{"formula": "BaIrB", "sg": "#129", "xc": "r²SCAN+rVV10", "layer strain upon isolation from the bulk [%]": -0.2, "interlayer spacing in the crystal [Å]": 9.63, "minimum interlayer atom–atom distance [Å]": 4.97}